MnAu2Ga [Fm-3m]
functional: HISS
unit cell volume (Z = 4): 268.9 Å³